Computed values

Task: estimate the r2SCAN+U result for NiSi(BO3)2 (space group R-3).
Answer: conventional cell volume (hexagonal axes) 242.4 Å³ and number of atoms in the cell 30

Task: estimate the PET-OMAD-S+D3(BJ) (machine-learned potential) result for CuInGeS$_4$ (space group I$\bar{4}$).
Answer: volume of the conventional unit cell (14 atoms) 290.4 Å³

Task: estimate the r2SCAN+rVV10 result for Ga$_6$W$_{11}$Te$_6$S$_{22}$ (space group P$\bar{6}$).
Answer: volume of the conventional unit cell (45 atoms) 971.1 Å³

Task: estimate the rVV10 result for C$_5$H$_{10}$N$_{10}$S$_2$ (space group P$\bar{1}$) (remark: doubtful: two programs disagree under rVV10).
Answer: cell volume V 633.0 Å³ and number of atoms in the cell 54

Task: estimate the r2SCAN+rVV10 result for Lu$_2$HfS$_5$ (lutetium hafnium sulfide) (space group C2/m).
Answer: unit cell volume (Z = 2) 381.0 Å³

Q: What does MACE-MPA-0 (machine-learned potential) give for VSiC$_2$ (space group P6$_3$mc)?
A: The cell volume is 88.76 Å³ and the number of formula units Z is 2.

Task: estimate the r2SCAN+rVV10 result for Ta2MoCo9 (space group P-3m1).
Answer: cell volume V 137.0 Å³ and number of atoms in the cell 12

Task: estimate the DFT-PBEsol result for Ga$_5$P$_2$As$_3$ (space group Imm2).
Answer: cell volume V (20 atoms) 431.8 Å³

Task: estimate the DFT-r2SCAN result for Pb$_2$HfTiO$_6$ (lead hafnium titanium oxide) (space group Amm2).
Answer: unit cell volume 270.6 Å³, number of atoms in the cell 20 and volume per atom 13.53 Å³

Q: What does PET-OMat-S (machine-learned potential) give for PbMg2PBr3 (space group P4/mmm)?
A: The unit-cell volume (7 atoms) is 191.3 Å³ and the volume per atom is 27.33 Å³.

Task: estimate the rev-vdW-DF2 result for SnGe$_3$S$_4$ (space group Pm).
Answer: unit cell volume 173.7 Å³ and number of atoms in the cell 8

Q: What does DFT-r2SCAN give for Lu$_2$In intermetallic (space group P6$_3$/mmc)?
A: The cell volume V is 155.7 Å³ and the number of atoms in the cell is 6.

Q: What does r2SCAN+rVV10 give for La$_6$SeBr$_8$ (space group R$\bar{3}$)?
A: The unit cell volume (hexagonal axes) is 1422 Å³ and the number of atoms in the cell is 45.

Q: What does DFT-r2SCAN give for Ti$_{12}$MoSn$_3$ intermetallic (space group Pmmm)?
A: The unit cell volume (Z = 1) is 283.7 Å³.

Task: estimate the r2SCAN+rVV10 result for KTaN$_2$ (potassium tantalum nitride) (space group P6$_3$/mmc).
Answer: unit cell volume 108.2 Å³, number of atoms in the cell 8 and volume per atom 13.52 Å³

Q: What does PET-OMat-S (machine-learned potential) give for Ni$_2$CoPd intermetallic (space group P4/mmm)?
A: The volume of the conventional unit cell is 47.99 Å³ and the number of formula units Z is 1.